Computed values

monolayer WSSe (S side down) on Ag(111); r²SCAN+rVV10; rigid work of separation 0.647 J/m²; vertical distance between the monolayer and the surface 2.754 Å; WF of the contact 4.627 eV; vacuum level (VL) shift due to the added sheet -0.926 eV
Cu(110) contact to single-layer PbI2; r²SCAN+rVV10; rigid work of separation 0.509 J/m²; vertical distance between the monolayer and the surface 2.527 Å; WF of the contact 4.451 eV; vacuum level (VL) shift due to the added sheet -0.578 eV
monolayer h-BN on Ni(111); r²SCAN+rVV10; rigid work of separation 1.175 J/m²; vertical distance between the monolayer and the surface 2.082 Å; WF of the contact 4.898 eV; vacuum level (VL) shift due to the added sheet -1.610 eV
Pt(111) contact to single-layer WS2; r²SCAN+rVV10; rigid work of separation 0.923 J/m²; vertical distance between the monolayer and the surface 2.47 Å; WF of the contact 5.85 eV; vacuum level (VL) shift due to the added sheet -0.961 eV
monolayer arsenene on TiN(100); r²SCAN+rVV10; rigid work of separation 0.855 J/m²; vertical distance between the monolayer and the surface 2.80 Å; WF of the contact 2.87 eV; vacuum level (VL) shift due to the added sheet 0.946 eV
Ta2Se contact to single-layer InSe; r²SCAN+rVV10; rigid work of separation 0.327 J/m²; vertical distance between the monolayer and the surface 3.15 Å; WF of the contact 3.81 eV; vacuum level (VL) shift due to the added sheet 0.350 eV
Nb2CS2 contact to single-layer WS2; r²SCAN+rVV10; rigid work of separation 0.323 J/m²; vertical distance between the monolayer and the surface 3.262 Å; WF of the contact 5.784 eV; vacuum level (VL) shift due to the added sheet -0.212 eV
Pt(110) contact to single-layer α-In2Se3 (tetrahedral In down); r²SCAN+rVV10 (remark: the sheet didn't stay whole); rigid work of separation 1.90 J/m²; vertical distance between the monolayer and the surface 2.12 Å; WF of the contact 5.31 eV